IrCu4Zn4 in I4/mmm was studied in r2SCAN meta-GGA, where its (ρλ)_max (worst transport axis) equals 13.6 ×10⁻¹⁶ Ω m².